DFT results

Within r2SCAN+U, Ni6(P3O10)(P2O7)2 in P21/m is found to have a net magnetization of 0.34 T and a P(EF) of -2 %. Within DFT-r2SCAN, the Co-Pt compound CoPt2 in Cmcm is found to have a net magnetization of 0.76 T and a P(EF) of -32 %. Within DFT-r2SCAN, the Hf-Mn-Pt compound Hf3MnPt12 in P4/mmm is found to have a net magnetization of 0.22 T and a P(EF) of 11 %. Within DFT-r2SCAN, V3MoGa2C2 in P3m1 is found to have a net magnetization of 0.041 T and a P(EF) of 7 %. Within DFT-r2SCAN, Ti3Fe2Co in P-3m1 is found to have a net magnetization of 0.16 T and a P(EF) of 62 %. Within DFT-r2SCAN, the La-Zn-Al compound La3Zn4Al4 in Immm is found to have a net magnetization of 0.031 T and a P(EF) of -5 %. K2U2HfSe6 in C2/m was studied in r2SCAN+rVV10, where its net magnetization equals 0.21 T and its P(EF) equals 100 %. the Pu-Mn compound PuMn2 in R-3m was studied in DFT-r2SCAN, where its net magnetization equals 0.54 T and its P(EF) equals 18 %. Within r2SCAN+rVV10, VP2S6 in P1 is found to have a net magnetization of 0.061 T. Within DFT-r2SCAN, lead magnesium rhenium oxide (Pb2MgReO6) in Fm-3m is found to have a net magnetization of 0.093 T and a P(EF) of 96 %. Within r2SCAN+rVV10, Sr2CoRuSi2 in P-4m2 is found to have a net magnetization of 0.043 T and a P(EF) of 16 %. Within DFT-r2SCAN, CoHf4S8 in C2/m is found to have a net magnetization of 0.081 T and a P(EF) of -3 %. Within DFT-r2SCAN, Co23B6 in Fm-3m is found to have a net magnetization of 1.44 T and a P(EF) of -54 %. yttrium tin phosphide (Y8Sn5P) in I-4 was studied in DFT-r2SCAN, where its net magnetization equals 0.025 T and its P(EF) equals 54 %.